DFT results

compound; symmetry; theory; cell volume V [Å³]; number of atoms in the cell; volume per atom [Å³]
Al4Ge4ScY3; Cm; PET-MAD-S 1.6 (machine-learned potential); 473.4; 24; 19.72